- CdBe2Se3 in Cmc21, temperature: 900, bands: hse06, carriers: electrons, doping: 19: strained cells' levels (r2SCAN, without spin-orbit coupling) CBM deformation potential E_def 5.0 eV